{"formula": "As1 Au4 Ca4 P3", "sg": "Imm2, orthorhombic", "xc": "PET-OMat-S+D3(BJ) (machine-learned potential)", "transverse acoustic velocity v_T in polycrystalline form [km s⁻¹]": 2.246, "Debye temperature from elastic constants [K]": 272.4}
{"formula": "Cs1 Na2 O6 Rb1 Ti1 Zr1", "sg": "Amm2, orthorhombic", "xc": "GGA-PBEsol", "transverse acoustic velocity v_T in polycrystalline form [km s⁻¹]": 2.233, "Debye temperature from elastic constants [K]": 295.0}
{"formula": "Pt", "xc": "GGA-PBEsol", "transverse acoustic velocity v_T in polycrystalline form [km s⁻¹]": 1.766, "Debye temperature from elastic constants [K]": 240.9, "expt.": "transverse speed of sound 1.73 km/s (293 K), Debye temperature 225 K (average value)"}
{"formula": "Ba1 Bi1 O6 Rh1", "sg": "P-31m, trigonal", "xc": "MACE-MPA-0 (machine-learned potential)", "transverse acoustic velocity v_T in polycrystalline form [km s⁻¹]": 1.940, "Debye temperature from elastic constants [K]": 252.2}
{"formula": "As1 Sc1 Te1 Y1", "sg": "Cm, monoclinic", "xc": "MACE-MPA-0 (machine-learned potential)", "transverse acoustic velocity v_T in polycrystalline form [km s⁻¹]": 2.750, "Debye temperature from elastic constants [K]": 310.3}
{"formula": "Ga4AlP5", "sg": "Imm2", "xc": "GGA-PBEsol", "transverse acoustic velocity v_T in polycrystalline form [km s⁻¹]": 3.681, "Debye temperature from elastic constants [K]": 446.9}
{"formula": "CdGaAlSe3Te", "sg": "P1", "xc": "r²SCAN", "transverse acoustic velocity v_T in polycrystalline form [km s⁻¹]": 2.011, "Debye temperature from elastic constants [K]": 219.8}
{"formula": "Al2 Ga2 In3 P7", "sg": "I-4m2, tetragonal", "xc": "GGA-PBEsol", "transverse acoustic velocity v_T in polycrystalline form [km s⁻¹]": 3.170, "Debye temperature from elastic constants [K]": 373.1}
{"formula": "Ga2 Ru3 Sr1", "sg": "P6/mmm, hexagonal", "xc": "GGA-PBEsol", "transverse acoustic velocity v_T in polycrystalline form [km s⁻¹]": 2.578, "Debye temperature from elastic constants [K]": 332.6}
{"formula": "Cd3Mg2ZnSe5Te", "sg": "Cm", "xc": "PET-MAD-S 1.6+D3(BJ) (machine-learned potential)", "transverse acoustic velocity v_T in polycrystalline form [km s⁻¹]": 1.886, "Debye temperature from elastic constants [K]": 209.0}
{"formula": "Al6 Fe1 Mn3", "sg": "Amm2, orthorhombic", "xc": "PET-OMat-S (machine-learned potential)", "transverse acoustic velocity v_T in polycrystalline form [km s⁻¹]": 3.244, "Debye temperature from elastic constants [K]": 459.0}
{"formula": "Be2Hg2Se3S", "sg": "Pm", "xc": "optPBE-vdW", "transverse acoustic velocity v_T in polycrystalline form [km s⁻¹]": 1.978, "Debye temperature from elastic constants [K]": 232.9}
{"formula": "Ag1 S3 Sc1 Sr1", "sg": "Cmcm, orthorhombic", "xc": "GGA-PBEsol", "transverse acoustic velocity v_T in polycrystalline form [km s⁻¹]": 2.566, "Debye temperature from elastic constants [K]": 311.1}
{"formula": "Cd4 S1 Se2 Te1", "sg": "Pm, monoclinic", "xc": "GGA-PBEsol", "transverse acoustic velocity v_T in polycrystalline form [km s⁻¹]": 1.633, "Debye temperature from elastic constants [K]": 179.1}
{"formula": "Ca1 Ga1 Pd6 Sr1", "sg": "Cm, monoclinic", "xc": "r²SCAN", "transverse acoustic velocity v_T in polycrystalline form [km s⁻¹]": 2.054, "Debye temperature from elastic constants [K]": 259.4}
{"formula": "CdAl2GeSbAs3", "sg": "Cm", "xc": "DFT-LDA", "transverse acoustic velocity v_T in polycrystalline form [km s⁻¹]": 2.637, "Debye temperature from elastic constants [K]": 300.6}